crystal; space group; theory; result
ZnV₄P₆O₂₄; P1̄, No. 2; r²SCAN+U; "elastic constant (C11) 300 GPa; elastic constant (C12) 50.7 GPa; elastic constant (C13) 77.8 GPa; elastic constant (C22) 133 GPa; elastic constant (C23) 64.1 GPa; elastic constant (C33) 205 GPa"
ordered AuTe₀.₅S₀.₅; Cm, No. 8; r²SCAN+rVV10; "elastic constant (C44) 21.0 GPa; elastic constant (C55) 18.2 GPa; elastic constant (C66) 5.7 GPa; elastic constant (C15) -14.2 GPa; elastic constant (C25) 9.2 GPa; elastic constant (C35) -4.7 GPa"
Ga₂PdSc; Cmcm, No. 63; r2SCAN meta-GGA; "elastic constant (C44) 68.3 GPa; elastic constant (C55) 83.1 GPa; elastic constant (C66) 39.3 GPa"
InMgAgSe₃; Cm, No. 8; r²SCAN+rVV10; "elastic constant (C44) 17.1 GPa; elastic constant (C55) 14.4 GPa; elastic constant (C66) 9.1 GPa; elastic constant (C15) -2.3 GPa; elastic constant (C25) -4.8 GPa; elastic constant (C35) 6.1 GPa"
MnLa₂C₂; C2/m, No. 12; r2SCAN meta-GGA; "elastic constant (C11) 146 GPa; elastic constant (C12) 46.1 GPa; elastic constant (C13) 47.3 GPa; elastic constant (C22) 187 GPa; elastic constant (C23) 37.2 GPa; elastic constant (C33) 123 GPa"
IrNi₂; C2/m, No. 12; r2SCAN meta-GGA; "elastic constant (C11) 410 GPa; elastic constant (C12) 168 GPa; elastic constant (C13) 135 GPa; elastic constant (C22) 410 GPa; elastic constant (C23) 198 GPa; elastic constant (C33) 393 GPa"
PtF5; C2/c; r²SCAN+rVV10; "elastic constant (C11) 40.2 GPa; elastic constant (C12) 11.3 GPa; elastic constant (C13) 25.0 GPa; elastic constant (C22) 39.0 GPa; elastic constant (C23) 14.5 GPa; elastic constant (C33) 121 GPa"
Ga₃RuLa₃Ge₂; P6̄2m, No. 189; r2SCAN meta-GGA; "elastic constant (C11) 99.1 GPa; elastic constant (C12) 49.6 GPa; elastic constant (C13) 56.3 GPa; elastic constant (C33) 166 GPa; elastic constant (C44) 64.6 GPa"
Au₅Pd₂La₅; C2/m, No. 12; r2SCAN meta-GGA; elastic constant (C46) -5.3 GPa
Sn2Se3S; Pm; r²SCAN+rVV10; "elastic constant (C44) 42.4 GPa; elastic constant (C55) 9.0 GPa; elastic constant (C66) 9.0 GPa; elastic constant (C15) 0.0 GPa; elastic constant (C25) -0.9 GPa; elastic constant (C35) 1.1 GPa"
In₄TiSc₃; P4/mmm, No. 123; r2SCAN meta-GGA; "elastic constant (C11) 132 GPa; elastic constant (C12) 43.6 GPa; elastic constant (C13) 53.5 GPa; elastic constant (C33) 129 GPa; elastic constant (C44) 64.5 GPa; elastic constant (C66) 46.0 GPa"
Al₃Au₄AgSr₂; P4̄m2, No. 115; r2SCAN meta-GGA; "elastic constant (C11) 102 GPa; elastic constant (C12) 51.4 GPa; elastic constant (C13) 76.7 GPa; elastic constant (C33) 100 GPa; elastic constant (C44) 20.4 GPa; elastic constant (C66) 17.2 GPa"
Fe₃Sc₂Ge; P6₃/mmc, No. 194; r2SCAN meta-GGA; "elastic constant (C11) 246 GPa; elastic constant (C12) 71.0 GPa; elastic constant (C13) 50.3 GPa; elastic constant (C33) 251 GPa; elastic constant (C44) 72.4 GPa"
TaHfN; C2/m, No. 12; r2SCAN meta-GGA; "elastic constant (C11) 460 GPa; elastic constant (C12) 97.8 GPa; elastic constant (C13) 171 GPa; elastic constant (C22) 439 GPa; elastic constant (C23) 187 GPa; elastic constant (C33) 383 GPa"
TaWAl2; Pm; r2SCAN meta-GGA; "elastic constant (C44) 63.3 GPa; elastic constant (C55) 90.7 GPa; elastic constant (C66) 92.7 GPa; elastic constant (C15) 0.8 GPa; elastic constant (C25) -49.9 GPa; elastic constant (C35) 40.6 GPa"
BiInTi₆; Pm3̄, No. 200; r2SCAN meta-GGA; "elastic constant (C11) 221 GPa; elastic constant (C12) 51.7 GPa; elastic constant (C44) 48.8 GPa"
Pd₃S₈; R3̄, No. 148; r2SCAN meta-GGA; elastic constant (C15) 0.1 GPa
Zn₅Rh₆Cr; Cmmm, No. 65; r2SCAN meta-GGA; "elastic constant (C11) 329 GPa; elastic constant (C12) 101 GPa; elastic constant (C13) 164 GPa; elastic constant (C22) 329 GPa; elastic constant (C23) 161 GPa; elastic constant (C33) 269 GPa"
Ti₆NSe₂; C2/m, No. 12; r2SCAN meta-GGA; "elastic constant (C11) 186 GPa; elastic constant (C12) 114 GPa; elastic constant (C13) 127 GPa; elastic constant (C22) 257 GPa; elastic constant (C23) 99.0 GPa; elastic constant (C33) 259 GPa"
BaCuGe2; Cmcm; r2SCAN meta-GGA; "elastic constant (C11) 79.6 GPa; elastic constant (C12) 41.2 GPa; elastic constant (C13) 42.5 GPa; elastic constant (C22) 95.6 GPa; elastic constant (C23) 47.2 GPa; elastic constant (C33) 109 GPa"
Sr3In3Ga2; Cmcm; r2SCAN meta-GGA; "elastic constant (C44) 25.4 GPa; elastic constant (C55) 37.5 GPa; elastic constant (C66) 27.6 GPa"
ordered FeTe₀.₂₅Se₀.₇₅; Amm2, No. 38; r²SCAN+rVV10; "elastic constant (C44) 12.9 GPa; elastic constant (C55) 13.0 GPa; elastic constant (C66) 37.5 GPa"
Ba2ZnIn3; Cm; r2SCAN meta-GGA; "elastic constant (C11) 65.0 GPa; elastic constant (C12) 18.1 GPa; elastic constant (C13) 14.4 GPa; elastic constant (C22) 70.0 GPa; elastic constant (C23) 21.1 GPa; elastic constant (C33) 65.1 GPa"
roubaultite (Cu₂U₃O₈(CO₃)₂(OH)₂·4H₂O); -; r²SCAN+rVV10; "elastic constant (C24) 9.7 GPa; elastic constant (C25) 8.2 GPa; elastic constant (C26) 10.0 GPa; elastic constant (C34) 14.8 GPa; elastic constant (C35) 9.1 GPa; elastic constant (C36) 7.3 GPa"
ErRbS₂; R3̄m, No. 166; r²SCAN+rVV10; "elastic constant (C11) 98.8 GPa; elastic constant (C12) 26.3 GPa; elastic constant (C13) 28.7 GPa; elastic constant (C33) 91.6 GPa; elastic constant (C44) 31.7 GPa; elastic constant (C14) 12.1 GPa"
Gd₂H₄S; R3̄m, No. 166; r2SCAN meta-GGA; "elastic constant (C11) 195 GPa; elastic constant (C12) 49.0 GPa; elastic constant (C13) 32.1 GPa; elastic constant (C33) 176 GPa; elastic constant (C44) 47.3 GPa; elastic constant (C14) 6.8 GPa"
BaMgZnS3; Cmcm; r2SCAN meta-GGA; "elastic constant (C44) 12.8 GPa; elastic constant (C55) 34.8 GPa; elastic constant (C66) 37.7 GPa"
Co₅Fe₂Si; Pbam, No. 55; r2SCAN meta-GGA; "elastic constant (C11) 427 GPa; elastic constant (C12) 91.5 GPa; elastic constant (C13) 117 GPa; elastic constant (C22) 366 GPa; elastic constant (C23) 140 GPa; elastic constant (C33) 313 GPa"
caesium tetrachloroaurate (CsAuCl₄); C2/c, No. 15; r²SCAN+rVV10; elastic constant (C46) -1.0 GPa
magnesium tellurite (MgTeO₃); Pnma, No. 62; r2SCAN meta-GGA; "elastic constant (C11) 70.9 GPa; elastic constant (C12) 23.4 GPa; elastic constant (C13) 34.6 GPa; elastic constant (C22) 149 GPa; elastic constant (C23) 51.3 GPa; elastic constant (C33) 112 GPa"
MoMn2Ni9; P4/mmm; r2SCAN meta-GGA; "elastic constant (C11) 294 GPa; elastic constant (C12) 164 GPa; elastic constant (C13) 161 GPa; elastic constant (C33) 289 GPa; elastic constant (C44) 142 GPa; elastic constant (C66) 142 GPa"
SrCa7; Fm-3m; r2SCAN meta-GGA; "elastic constant (C11) 20.9 GPa; elastic constant (C12) 14.7 GPa; elastic constant (C44) 14.5 GPa"